SrMnIrO6 (space group P-31c) by r²SCAN -> total magnetic moment 0.00 μB/formula unit
AgCu₅Ca₄ (space group C2/m, monoclinic) by r²SCAN -> total magnetic moment 0.00 μB/formula unit
ScMo2O6 (space group P42/mnm) by HSE06 (remark: the magnetic order is undecided) -> total magnetic moment 3.00 μB/formula unit
CrPt4RhP (space group P4/mmm) by AM05 (remark: another spin order may be lower) -> total magnetic moment 2.49 μB/formula unit
MnSO₄ (manganese sulphate) (space group Pc, monoclinic) by PBE -> total magnetic moment 0.00 μB/formula unit
Zr₄Ge₃Si (space group Pmm2, orthorhombic) by r²SCAN -> total magnetic moment 0.00 μB/formula unit
Fe4RhPd4 (space group I4/mmm) by BLYP -> total magnetic moment 13.99 μB/formula unit
LiTlFeBr4 (space group I-4) by r2SCAN+U+rVV10 -> total magnetic moment 0.00 μB/formula unit
MnRb₂I₂Cl₄ (space group I4/mmm, tetragonal) by r2SCAN+U+rVV10 -> total magnetic moment 3.00 μB/formula unit
cristobalite-type BPO4 (space group I-4) by r²SCAN -> total magnetic moment 0.00 μB/formula unit
Mn₃STe₂ (space group Imm2, orthorhombic) by PBEsol (remark: not the ground state) -> total magnetic moment 14.32 μB/formula unit
ZnK₂O₂ (space group Ibam, orthorhombic) by r²SCAN -> total magnetic moment 0.00 μB/formula unit
Ti₂HfO₆ (space group I4₁/amd, tetragonal) by r2SCAN+rVV10 -> total magnetic moment 0.00 μB/formula unit
RbCuUSe3 (space group Cmcm) by r2SCAN+rVV10 -> total magnetic moment 2.00 μB/formula unit
TlSbSe₂ (space group P4/mmm, tetragonal) by r2SCAN+rVV10 -> total magnetic moment 0.00 μB/formula unit
RuTiPb₂O₆ (space group P4/mmm, tetragonal) by r²SCAN (remark: another spin order may be lower) -> total magnetic moment 2.02 μB/formula unit
ZnI₂ (zinc diiodide) (space group P4̄m2, tetragonal) by r2SCAN+rVV10 -> total magnetic moment 0.00 μB/formula unit
RuCo₃Y₂Ge₄ (space group P4̄m2, tetragonal) by PBEsol+SOC (remark: doubtful; another spin order may be lower) -> total magnetic moment 0.82 μB/formula unit
Ba9SnO10 (space group P21) by PBEsol -> total magnetic moment 0.00 μB/formula unit
Ru₂Ba₃O₈ (space group C2/m, monoclinic) by r²SCAN (remark: the magnetic order is undecided) -> total magnetic moment 0.00 μB/formula unit
MnCdO₃ (space group I4/mcm, tetragonal) by TPSS (remark: not the ground state) -> total magnetic moment 3.0 μB/formula unit
Nb₃KCl₈ (space group P3m1, trigonal) by r2SCAN+rVV10 -> total magnetic moment 0.00 μB/formula unit
Li14In5 (space group R-3m) by PBE -> total magnetic moment 0.00 μB/formula unit
VCrPt6 (space group P-6m2) by r²SCAN -> total magnetic moment 1.17 μB/formula unit
Ga₇BiAg₈Se₈S₈ (space group P1, triclinic) by r2SCANh -> total magnetic moment 0.00 μB/formula unit
Cs24LaPr7Sb16O48 (space group P-3m1) by r²SCAN (remark: 4f moments left out) -> total magnetic moment 0.00 μB/formula unit
LiNH2 (space group Fddd) by HSE06 -> total magnetic moment 0.00 μB/formula unit
Pd₁₅MnSb₄ (space group P4/mmm, tetragonal) by r²SCAN -> total magnetic moment 4.86 μB/formula unit
Ti₂EuSb₂O (space group P4/mmm, tetragonal) by r²SCAN -> total magnetic moment 6.08 μB/formula unit
Cu₂Co (space group Cmcm, orthorhombic) by optB88-vdW (remark: other calculations of this phase find no net moment) -> total magnetic moment 1.40 μB/formula unit
InMg₂S₂Br₃ (space group C2/m, monoclinic) by r²SCAN -> total magnetic moment 0.00 μB/formula unit
Ce3Ga5O12 (space group Ia-3d) by r²SCAN (remark: the magnetic order is undecided) -> total magnetic moment 3.0 μB/formula unit